Formula & Symmetry & Case & Method & Remark & Result \\
\hline
C14H8O3 & C2/c & - & r2SCAN+rVV10 & - & mean Bader basin volume (C) 9.1 Å³; mean Bader basin volume (H) 6.4 Å³; mean Bader basin volume (O) 16.6 Å³ \\
Eu2MgZnAl6 & C222 & -1.5% biaxial strain in the (100) plane & GGA-PBEsol & - & magnetic moment 1.4 μB/atom \\
Gd2CBr2 & P-3m1 & - & r2SCAN+rVV10 & - & Curie Weiss temperature 23 K \\
PrOBr & P4/nmm & interstitial O, in the growth that favours it most & r2SCAN+rVV10 with HSE06 band edges & further charges may be stable & formation energy with Fermi level in mid gap 2.21 eV \\
DyCoGa5 & P4/mmm & - & r2SCAN+DMFT at 600 K with a fixed double counting & 4f levels left out & magnetic ions' share of the states at the poorer edge of the gap by DMFT, taken as 0 if there is no gap or a wide band sets it 0.00 % \\
Hf3 O8 Si1 & #121 & electron self-trapping & r²SCAN & - & trapping energy 0.60 eV; level below conduction band 1.49 eV; distortion energy 0.89 eV; hopping barrier 0.23 eV \\
Ba4 Ca1 S2 Se3 & #8 & - & HSE & - & computed smallest direct gap 3.064 eV \\
barium hexafluorostannate & #148 & - & r²SCAN & - & formation energy -3.4 eV/atom \\
Mn3 P4 Rh3 Sc1 & #187 & - & r²SCAN & - & elastic constant (C11) 251 GPa; elastic constant (C12) 76.8 GPa; elastic constant (C13) 90.4 GPa; elastic constant (C33) 241 GPa; elastic constant (C44) 84.6 GPa \\
Fe3 Pt2 Si2 & #12 & - & AM05 & - & computed band gap 0.0 eV \\
Ge3 Se2 Te1 & #156 & Se self-interstitial, optimal growth conditions for forming the defect & r2SCAN+rVV10 with HSE06 band edges & further charges may be stable & formation energy with Fermi level in mid gap 2.15 eV \\
Ge1 Nb2 & #140 & - & r²SCAN & - & shear modulus 94.2 GPa; Young's modulus 242 GPa; Poisson ratio 0.29; density 8.40 g/cm³; hydrostatic bulk modulus 189 GPa; universal anisotropy index 0.19 \\
Al1 Co3 Fe2 & #164 & - & r2SCAN, for the best-conducting or the mean polarisation & above a zero of ε1 at 1.10 eV that is too damped to count & energy of the lowest plasmon for the best-conducting or the mean polarisation 17.06 eV \\
Ba4 Y1 Zn5 & #123 & - & r²SCAN & - & elastic constant (C11) 46.2 GPa; elastic constant (C12) 19.3 GPa; elastic constant (C13) 18.1 GPa; elastic constant (C33) 50.2 GPa; elastic constant (C44) 19.1 GPa; elastic constant (C66) 25.3 GPa \\
Rh2 Sb2 Sc1 Ta1 & #31 & - & r²SCAN & - & formation energy -0.9 eV/atom \\
chalcopyrite Ga0.5Al0.5P & - & conduction electrons & HSE06 with spin–orbit coupling & - & Seebeck coefficient at 600 K (doping 1e+18 per cm³) -576 μV/K; Seebeck coefficient at 600 K (doping 1e+19 per cm³) -379 μV/K; Seebeck coefficient at 600 K (doping 1e+20 per cm³) -192 μV/K; Seebeck coefficient at 600 K (doping 1e+21 per cm³) -67 μV/K \\
Mg4Nb2O9 & P-3c1 & interstitial Nb & r2SCAN with HSE06 band edges & - & unpaired electrons (charge +5) 0.00; unpaired electrons (charge +4) 1; unpaired electrons (charge +3) 0.00; unpaired electrons (charge +2) 1; unpaired electrons (charge +1) 0.00; unpaired electrons (charge 0) 1 \\
Bi1 Br6 Na1 Rb2 & #14 & - & r2SCAN shifted to the HSE06 gap with spin–orbit coupling & - & onset of direct absorption at 1 per μm 3.21 eV; computed onset above band gap 0.01 eV; onset of direct absorption at 10 per μm 3.32 eV; direct absorption at 589 nm 0.00 per μm; efficiency of an ideal solar cell 0.5 μm thick by direct absorption 2.7 % \\
Al12 Fe1 Mn1 & #38 & (100) slab, terminated by Al over FeAl2 & r²SCAN & - & work function 4.5 eV \\
Cd1 K2 O6 Se2 & #166 & substitutional F on the O site, optimal growth conditions for forming the defect & r2SCAN with HSE06 band edges & - & formation energy with Fermi level at valence band top (charge +1) -1.12 eV; formation energy with Fermi level at valence band top (charge 0) 1.35 eV; formation energy with Fermi level at valence band top (charge -1) 4.73 eV \\
Ir1 Pd1 Si1 & #62 & - & r²SCAN & - & mean interband ε2 from 800 to 2500 nm 33 \\
Hf2 N2 S1 & #71 & N self-interstitial, optimal growth conditions for forming the defect & r2SCAN with HSE06 band edges & - & formation energy with Fermi level in mid gap 3.00 eV \\
F6 Ni1 Rh1 & #148 & -2.4% equibiaxial strain in (0001) & MS0 & - & largest spin moment on one atom 1.794 μB \\
rutile GeO2 & P42/mnm & Al on Ge's site next to a vacancy of O & HSE & - & transition level above valence band (+1/-1) 2.94 eV; transition level below conduction band (+1/-1) 0.79 eV \\